{"compound": "KPb2UCl8", "space_group": "P2/m", "method": "r2SCAN+U shifted to the HSE06 gap", "theoretical onset above band gap [eV]": 0.41, "onset of direct absorption at 10 per μm [eV]": 5.26, "direct absorption at 589 nm [per μm]": 0.00, "efficiency of an ideal solar cell 0.5 μm thick by direct absorption [%]": 12.5}